Computed values

According to r2SCAN, Be₂RbF₅ (C2, No. 5) has an electron band mass of 0.59 m₀.

At the r2SCAN level, TiZrO₄ (Cmmm, No. 65) shows an electron band mass of 1.20 m₀.

At the r2SCAN level, Sr4CaSnS6 (C2/m) (remark: doubtful) shows an electron band mass of 0.45 m₀.

At the r2SCAN level, CdCu₂SiTe₄ (Fmm2, No. 42) (remark: doubtful) shows an electron band mass of 0.13 m₀.

According to r²SCAN+rVV10, C₅H₄N₂O₅Pb (P2₁/c, No. 14) has an electron band mass of 4.50 m₀.

According to MN15-L, PtBaS₃ (P6₃/mmc, No. 194) has an electron band mass of 0.42 m₀.

According to r²SCAN+rVV10, Re₂CuO₈ (P1̄, No. 2) has an electron band mass of 19.00 m₀.

According to rev-vdW-DF2, ZrS3 (Cmcm) (+0.5% uniaxial strain along [001]) has an electron band mass of 0.76 m₀.

According to r²SCAN+D3(BJ), RbBaBO3 (C2/m) has an electron band mass of 0.60 m₀.

At the HLE17 level, Rb2CaPbO4 (P2/m) shows an electron band mass of 0.49 m₀.

At the r2SCAN level, AlScMgS₄ (Imma, No. 74) shows an electron band mass of 0.47 m₀.

At the r²SCAN+rVV10 level, CuLuRb₂Cl₆ (Fm3̄m, No. 225) shows an electron band mass of 0.36 m₀.

At the r²SCAN+rVV10 level, PuAg₂Tl₂Te₄ (C2/m, No. 12) shows an electron band mass of 2.60 m₀.

According to r2SCAN, Cd₃LiRbO₄ (Cm, No. 8) has an electron band mass of 0.28 m₀.

According to r2SCAN, ReK₄CsO₆ (C2/m, No. 12) has an electron band mass of 1.50 m₀.

At the PBEsol level, ZrHfSr₃O₇ (I4mm, No. 107) shows an electron band mass of 0.52 m₀.